Calculated properties

| Compound | Symmetry | System | Theory | Result |
|---|---|---|---|---|
| orthorhombic barium dibromide | - | based on the r²SCAN-rVV10 crystal structure | QSGW | calculated smallest valence-to-conduction band separation at the same k-point 7.67 eV |
| KBa2RhH8 | P-3m1, trigonal | - | hybrid DFT (HSE06) | calculated smallest valence-to-conduction band separation at the same k-point 3.51 eV; calculated SOC-corrected band gap 2.67 eV |